Computed values

When Ca6ZrSe8 (Fm-3m) is calculated with r2SCAN+rVV10, the energy above the convex hull is 12 meV/atom, the energy of cohesion is 4.90 eV atom⁻¹ and the crystallographic density Dx is 3.98 g/cc.